{"formula": "CoSnO3", "sg": "R3c", "case": "at 600 K", "xc": "r2SCAN+U", "cubic anharmonic force as a percentage of the harmonic force at classical thermal displacements": 21, "four-phonon percentage of the total scattering rate of heat-carrying phonons": 9, "percentage of κ_lat carried by phonon coherences": 8}
{"formula": "Sc₄In₂O₉", "sg": "#165", "case": "for T = 600 K", "xc": "r²SCAN", "cubic anharmonic force as a percentage of the harmonic force at classical thermal displacements": 22, "four-phonon percentage of the total scattering rate of heat-carrying phonons": 7, "percentage of κ_lat carried by phonon coherences": 17}
{"formula": "La₂Te₄O₁₁", "sg": "#15", "case": "for T = 600 K", "xc": "r²SCAN", "cubic anharmonic force as a percentage of the harmonic force at classical thermal displacements": 23, "four-phonon percentage of the total scattering rate of heat-carrying phonons": 24, "percentage of κ_lat carried by phonon coherences": 53}
{"formula": "BaLa2O4", "sg": "Fd-3m", "case": "at 300 K", "xc": "r²SCAN", "cubic anharmonic force as a percentage of the harmonic force at classical thermal displacements": 16, "four-phonon percentage of the total scattering rate of heat-carrying phonons": 4, "percentage of κ_lat carried by phonon coherences": 6}